Computed values

r2SCAN gives hexagonal Ni₂In a bulk modulus (K) of 155 GPa. r2SCAN gives AgCu₃V₄O₁₂ (No. 204) (remark: In frozen waves, with the same functional and other k-points, the mode nearest to the one at 7 cm⁻¹ lies at 12i, so that frequency is doubtful) a bulk modulus (K) of 241 GPa.